Simulation summary

We ran r²SCAN on the HfTiCN(011̄8) surface [No. 166] (remark: on (01−18), with the saddle 0.12 eV below the gas) and found that its r2SCAN NH₃(g) dissociative chemisorption barrier is 0.00 eV.